{"compound": "K3Pr2DyS6", "space_group": "No. 12", "method": "r2SCAN+rVV10", "atomic volume [A^3/atom]": 27}
{"compound": "2D heterostructure WTeSe/HfSeS", "method": "r2SCAN+rVV10 with HSE06 band edges", "remark": "this method failed a lab check: barrier for holes", "VBO (HfSeS − WTeSe) [eV]": -0.711}
{"compound": "amorphous silicon aluminum oxide (Si0.55Al0.45O1.775)", "method": "r2SCAN", "remark": "a learned potential made the glass", "DC dielectric constant": 5.343}
{"compound": "Ba2S3", "space_group": "No. 109", "method": "r2SCAN+rVV10", "thermal pressure coefficient along the a axis at 300 K [MPa/K]": 2.3, "thermal pressure coefficient along the b axis at 300 K [MPa/K]": 2.3, "thermal pressure coefficient along the c axis at 300 K [MPa/K]": 2.3}
{"compound": "chalcopyrite zinc silicon phosphide", "space_group": "No. 122", "method": "r2SCAN", "minimum Si–P interatomic distance [angstrom]": 2.26, "minimum Zn–P interatomic distance [angstrom]": 2.36}
{"compound": "Cu2AlSe2S", "space_group": "No. 9", "method": "r2SCAN", "r.m.s. amplitude of vibration of selenium parallel to the a axis at 298 K [angstrom]": 0.097, "Se rms displacement from equilibrium along b, ⟨u_b²⟩^(1/2), at 298 K [angstrom]": 0.099, "√⟨u_c²⟩ of Se at 298 K [angstrom]": 0.100, "r.m.s. amplitude of vibration of sulfur parallel to the a axis at 298 K [angstrom]": 0.097, "S rms displacement from equilibrium along b, ⟨u_b²⟩^(1/2), at 298 K [angstrom]": 0.095, "√⟨u_c²⟩ of S at 298 K [angstrom]": 0.093}
{"compound": "C54 TiGe2", "space_group": "Fddd", "method": "r2SCAN", "ω_max [cm-1]": 313, "average phonon frequency ⟨ω⟩ [cm-1]": 186, "equivalent Debye temperature for the first phonon frequency moment [K]": 356, "largest phonon band gap [cm-1]": 0, "ZPVE [meV/atom]": 34.5, "specific heat capacity at constant volume c_V (T = 298 K) [kJ/(kg K)]": 0.360}
{"compound": "Zn2SnGeN4", "space_group": "No. 31", "method": "r2SCAN+SOC", "remark": "The undoped crystal's own electrons and holes change the coefficient by 10 μV/K or more up to 10¹⁸ per cm³ at 900 K, and the second set's often at heavier doping and lower temperature too. Those values hang on the gap, and on giving electrons and holes the same relaxation time. r2SCAN usually makes a gap too narrow. HSE06 gives these bands a gap of 1.94 eV", "intrinsic Seebeck coefficient along the a axis at 600 K [μV/K]": -475, "intrinsic Seebeck coefficient along the a axis at 900 K [μV/K]": -337, "undoped b-axis Seebeck coefficient at 600 K [μV/K]": -794, "undoped b-axis Seebeck coefficient at 900 K [μV/K]": -525, "c-axis Seebeck coefficient α_c (undoped, T = 600 K) [μV/K]": -799, "c-axis Seebeck coefficient α_c (undoped, T = 900 K) [μV/K]": -529}
{"compound": "Y8Pt3Te4S", "space_group": "R-3m", "method": "r2SCAN+rVV10", "atomic volume [A^3/atom]": 27}
{"compound": "Ca2Pd6Bi", "space_group": "C2/m", "method": "r2SCAN", "average interband contribution to Im(ε) in the 800–2500 nm range": 37}
{"compound": "Sr2PtNi3", "space_group": "R-3m", "system": "on the lattice of Sr2PtPd3", "method": "HSE06", "calculated energy gap [eV]": 0.0}
{"compound": "BaTiO3(110) [P4mm] with a Pb3O4(100) [Pbam] overlayer", "method": "r2SCAN+rVV10 with HSE06 band edges", "VBO (Pb3O4 − BaTiO3) [eV]": 0.56, "CBO (Pb3O4 − BaTiO3) [eV]": -0.98}
{"compound": "B1 calcium polonide", "method": "r2SCAN+rVV10", "E_above_hull [meV/atom]": 0.0, "cohesive energy of the solid [eV/atom]": 3.96, "mass density [g/cm³]": 6.02, "heat of formation with spin-orbit effects included [eV/atom]": -1.519, "experimental value": "density = 6.04 g/cm³ (halite type)"}
{"compound": "Ba8In8O19", "space_group": "No. 8", "system": "C_O defect, crystallographic site 4b, atomic coordinates (0.28, 0.39, 0.22)", "method": "r2SCAN with HSE06 band edges", "ZPL position for electron capture by a center of charge +3 [eV]": 1.53, "d_FC (electron capture, initial charge state +3) [eV]": 0.65, "mean phonon energy of the q → q − 1 electron-capture transition with q = +3 [meV]": 41, "lower bound on the electron–phonon coupling strength (Huang–Rhys S) for electron capture at defect charge +3": 15.8, "vertical emission energy for radiative electron capture by the +3 state [eV]": 0.87}
{"compound": "SrCuP2O7", "space_group": "No. 14", "method": "r2SCAN+U", "avg. spin mag. moment per Cu (own + induced) [Bohr magnetons]": 1}
{"compound": "Sr3Ir2As4", "space_group": "No. 12", "method": "r2SCAN", "unscreened free-carrier plasma energy ħω_p [eV]": 2.72, "smallest eigenvalue of the unscreened plasma frequency tensor [eV]": 1.46, "energy of the lowest plasmon mode [eV]": 14.94, "localized surface plasmon resonance quality factor −ε_1/ε_2 at 633 nm": 0.03, "solar-weighted absorptance of an optically thick sample [%]": 55, "T_vis of a 10 nm film [%]": 44}